Computed values

When cobaltic oxide (Co$_2$O$_3$) (space group Pbca, no. 61) (at 600 K) is calculated with r²SCAN+U, the intragranular κ$_{lat}$ along the a axis (grain size 100 nm) is 17 W m⁻¹ K⁻¹, the lattice contribution to the thermal conductivity along b within one grain of size 100 nm is 17 W m⁻¹ K⁻¹ and the c-axis lattice thermal conductivity of a single 100 nm grain is 12 W m⁻¹ K⁻¹.